Simulation summary

At the r2SCAN+rVV10 level, tetragonal ThBiPo (P4/nmm) shows a volume of the unit cell of 195.1 Å³ and a number of atoms in the cell of 6.

At the r2SCAN+rVV10 level, monoclinic Sr2SnC3 (C2/m) shows a unit cell volume (24 atoms) of 531.8 Å³ and a volume per atom of 22.16 Å³.

At the MACE-MPA-0+D3(BJ) (machine-learned potential) level, rhombohedral Bi3SbS2Te4 (R3m) shows a volume of the conventional unit cell (hexagonal axes) of 911.2 Å³, a number of atoms in the cell of 30 and a volume per atom of 30.37 Å³.

According to r2SCANh, monoclinic Zn8Ta7O24(HCO3) (Pm) has a unit-cell volume (44 atoms) of 580.8 Å³ and a volume per atom of 13.20 Å³.

At the EAM (force field) level, L11 PdAg shows a volume of the unit cell (hexagonal axes) of 96.30 Å³ and a number of formula units Z of 3.

According to r2SCAN, monoclinic Ru2Ir3 (C2/c) has a unit cell volume (Z = 4) of 278.6 Å³.

At the PBEsol level, Ta2CuAs4 (P-4m2) shows a unit cell volume (Z = 1) of 118.9 Å³.

According to LDA, rhombohedral In2Ga3P5 (R3m) has a unit-cell volume (hexagonal axes) of 652.5 Å³, a number of formula units Z of 3 and a volume per atom of 21.75 Å³.

At the PBE level, orthorhombic HfZr2CN2 (Imm2) shows a unit cell volume (12 atoms) of 147.5 Å³.

According to rigid-ion Morse (force field), tetragonal BaZrO3 (I4/mcm) has a volume of the conventional unit cell (Z = 4) of 295.6 Å³.

At the PBE level, cubic Ca3SbO (Pm-3m) shows a cell volume V of 111.6 Å³ and a number of formula units Z of 1.

At the SevenNet-0+D3(BJ) (machine-learned potential) level, monoclinic BaSrCuAsO (Cm) shows a volume of the conventional unit cell of 892.9 Å³ and a number of atoms in the cell of 40.